First-principles data

We ran PET-OMAD-S (machine-learned potential) on Hf3ZrNi4Sn4 (P-43m) and found that its cell volume is 221.4 Å³, its number of formula units Z is 1 and its volume per atom is 18.45 Å³. When Fe2NiP (I-4) is calculated with r2SCAN meta-GGA, the cell volume is 355.8 Å³ and the number of formula units Z is 8. We ran r2SCAN meta-GGA on HfTiAuN (#63) and found that its cell volume is 229.2 Å³ and its number of atoms in the cell is 16. When ordered In₀.₅Ga₀.₅P₀.₂₅Sb₀.₇₅ (#156) is calculated with PET-OMAD-S (machine-learned potential), the cell volume is 234.3 Å³ and the number of atoms in the cell is 8. When Mg₂PdAg (#123) is calculated with r2SCAN meta-GGA, the cell volume is 67.29 Å³ and the number of formula units Z is 1. We ran r2SCAN meta-GGA on ordered HgAs₁.₅P₀.₅ (#7) and found that its cell volume (12 atoms) is 317.3 Å³. When As₂Te₂Se (#4) is calculated with rev-vdW-DF2, the cell volume (Z = 4) is 570.2 Å³ and the volume per atom is 28.51 Å³. We ran rVV10 on C₆N₄ (#14) and found that its cell volume is 298.8 Å³ and its number of atoms in the cell is 20. When GdCr₂B₆ (#71) is calculated with r2SCAN meta-GGA, the cell volume is 165.1 Å³, the number of atoms in the cell is 18 and the volume per atom is 9.170 Å³. We ran HSE06 hybrid DFT on PuNbO₄ (#15) and found that its cell volume (24 atoms) is 316.3 Å³. When Cu₂O (#225) is calculated with r2SCAN meta-GGA, the cell volume (12 atoms) is 132.6 Å³ and the volume per atom is 11.05 Å³. When V₂In₂C (#194) is calculated with GGA-PBEsol, the cell volume (Z = 2) is 151.7 Å³. We ran PET-OMAD-S (machine-learned potential) on HfGa2Al3 (P-4m2) and found that its cell volume is 104.9 Å³ and its number of atoms in the cell is 6. We ran GGA-PBEsol on Zr₄RuSi₄ (#12) and found that its cell volume (18 atoms) is 302.5 Å³ and its volume per atom is 16.80 Å³. We ran r2SCAN meta-GGA on ScRh₃O₆ (#12) and found that its cell volume (Z = 2) is 228.4 Å³ and its volume per atom is 11.42 Å³. When SnTe₂ (#205) is calculated with GGA-PBEsol, the cell volume (12 atoms) is 414.4 Å³. When BiSc₆Se₄ (#63) is calculated with r2SCAN+rVV10, the cell volume (Z = 4) is 944.7 Å³. When Zr₈NbSi₇O₃₂ (#82) is calculated with PBE0, the cell volume (Z = 2) is 958.1 Å³. We ran PET-OMAD-S (machine-learned potential) on AuAgBi₄ (#123) and found that its cell volume is 169.5 Å³ and its number of atoms in the cell is 6. When Mg4Ti3O10 (Pbca) is calculated with HSE06 hybrid DFT, the cell volume (Z = 4) is 675.9 Å³ and the volume per atom is 9.940 Å³. We ran r2SCAN meta-GGA on ZnVN₂ (#166) and found that its cell volume (hexagonal axes) is 110.8 Å³, its number of atoms in the cell is 12 and its volume per atom is 9.235 Å³. We ran r2SCAN meta-GGA on ordered In₀.₅Al₀.₅P₀.₅Sb₀.₅ (#156) and found that its cell volume is 109.0 Å³ and its number of atoms in the cell is 4. When La₃SbN (#221) is calculated with r2SCAN+rVV10, the cell volume (Z = 1) is 129.4 Å³. When ScPb₂TaO₆ (#38) is calculated with r2SCAN meta-GGA, the cell volume is 277.7 Å³ and the number of atoms in the cell is 20.